First-principles data

* BrF$_3$Fr$_6$H$_2$ (#8): PET-MAD-S 1.6 (machine-learned potential) (remark: doubtful: the cell and its end members may not have kept one structure) energy of mixing from Fr3HF2 and Fr3HBr2 in the P-3m1 structure 20.23 meV/atom